| Crystal | Space group | Functional | Result |
|---|---|---|---|
| HfZrON₂ | I4mm | r2SCAN meta-GGA | C11 201 GPa; C12 139 GPa; C13 129 GPa; C33 277 GPa; C44 20.2 GPa; C66 133 GPa |
| yttrium ruthenium tin carbide (Y₂RuSnC) | P4/mmm | r2SCAN meta-GGA | N(E_F) 0.44 per eV per atom |